Simulation summary

| Compound | Symmetry | System | Functional | Result |
|---|---|---|---|---|
| SbTeY | I4/mmm | - | r2SCAN+rVV10 | principal EFG component Vzz at the Te site -4.87 ×10²¹ V/m²; Te-site field-gradient asymmetry parameter 0.00 |
| TiMn4Ga intermetallic | C2/m | - | r²SCAN | principal EFG component Vzz at the Ti site 2.11 ×10²¹ V/m²; Ti-site field-gradient asymmetry parameter 0.08; absolute value of eQV_zz/h at the titanium nucleus 12.6 MHz; Ti NQR frequency ν_NQR (highest line) 2.70 MHz; principal EFG component Vzz at the Ga site -2.62 ×10²¹ V/m²; Ga-site field-gradient asymmetry parameter 0.62 |
| barium niobium oxide Ba2Nb2O7 | Cmc21 | vanadium substituting for Nb, Wyckoff position 4a (0, 0.34, 0.45) | r2SCAN with HSE06 band edges | (0/−1) thermodynamic transition level above the valence band edge 3.30 eV; (0/−1) thermodynamic transition level below the conduction band edge 0.96 eV |
| Hf4MgN2Se | P-6m2 | - | PBEsol | electronic density of states near the Fermi level (within about 0.2 eV) 0.414 states/eV per atom |
| Sr2AuAl | R3m | - | r2SCAN+rVV10 | bulk modulus (K) 20.7 GPa |
| ClCu3K2S2 | R-3m | - | HSE06 | calculated Eg (direct) 2.57 eV |
| B2O4SSeY2 | Cm | - | PBEsol | cell volume per atom 18.6 Å^3/atom |
| Sr2AlNbO6 | P4/mmm | -2% uniaxial strain along [001] | PBEsol | total energy per atom referenced to zero strain 4.106 meV/atom; uniaxial stress (+ tensile, − compressive) -5.555 GPa |
| Pd2MnSi | Cmcm | - | r²SCAN | CIELAB lightness L* 76; a* coordinate in CIELAB color space 0.00; CIELAB b* 3; chroma (C*ab) 3 |
| chromium molybdenum telluride CrMoTe4 | P1 | - | r2SCAN+rVV10 | volume magnetization μ0M 0.008 T; electron spin polarisation at εF -22 % |
| CuAl intermetallic | Cmcm | - | r²SCAN | resistivity × MFP, worst axis 13.3 ×10⁻¹⁶ Ω m² |
| Ca3Si4 | Immm | - | r²SCAN | average Ca Bader charge 1.33 e; average Si Bader charge -1.00 e |
| NaLiGe2Cl6 | R3 | - | r2SCAN+rVV10 | E_hull 30 meV/atom; E_coh per atom 3.28 eV per atom; theoretical density 2.46 g/cm^3 |
| I41/amd MoB(001) on I41/amd WB(001), fit 3 | - | - | r2SCAN+rVV10 | work of separation per unit area 4.46 J/m2; smallest cross-interface atomic separation 1.71 Å; contact potential 0.0259 eV |
| Sc5Co2IrIn2 intermetallic | P4/mbm | - | r²SCAN | 3d-projected electron count per Sc site in the occupied bands 1.9; scandium 3d band centre (filled states only, Fermi level at zero) -1.95 eV; 3d-projected electron count per Co site in the occupied bands 8.0; cobalt 3d band centre (filled states only, Fermi level at zero) -1.67 eV; 5d-projected electron count per Ir site in the occupied bands 8.2; iridium 5d band centre (filled states only, Fermi level at zero) -2.92 eV |
| CTeTi3 | Imma | - | r2SCAN+rVV10 | theoretical density 6.25 g/cm^3; energy relative to competing phases 144 meV/atom; E_coh per atom 5.67 eV per atom; Fermi-level density of states 0.43 per eV per atom |